- 10H-SiC (space group P3m1): DFT-r2SCAN Eb (electron polaron) 55 meV, electron-polaron mass m_pol 0.53 m_0, mean longitudinal optical phonon energy 121 meV